Crystal & Space group & System & Theory & Energy of cleavage [J m⁻²] \\
\hline
BiSbTe3 & R3m, rhombohedral & two-dimensional crystal, 2 layers & PBE+D3(BJ) & 0.5 \\